First-principles data

In4SbAs3 [P-43m] by PBE+D3(BJ) -> volume of the conventional unit cell (8 atoms) 242.6 Å³
Ti2WRu3Si3 [Amm2] by r2SCAN meta-GGA -> volume of the conventional unit cell 254.5 Å³, number of formula units Z 2
monoclinic SnMoS₄ [Cm, No. 8] by rVV10 -> volume of the conventional unit cell (12 atoms) 256.9 Å³, volume per atom 21.41 Å³
monoclinic TiMoTaC₃ [C2/m, No. 12] by DFT (PBEsol) -> volume of the conventional unit cell 247.9 Å³, number of formula units Z 4
tetragonal LaMn₂P₂ [I4/mmm, No. 139] by r2SCAN meta-GGA -> volume of the conventional unit cell 185.4 Å³, number of atoms in the cell 10, volume per atom 18.54 Å³
LuCrRh6 [P4/mmm] by DFT-LDA -> volume of the conventional unit cell (8 atoms) 110.8 Å³, volume per atom 13.85 Å³
rhombohedral Al₃InO₆ [R3, No. 146] by MACE-MPA-0 (machine-learned potential) -> volume of the conventional unit cell (hexagonal axes) 291.0 Å³, number of atoms in the cell 30, volume per atom 9.701 Å³
orthorhombic Sc₅NbRu₆ [Immm, No. 71] by r2SCAN meta-GGA -> volume of the conventional unit cell 387.8 Å³, number of formula units Z 2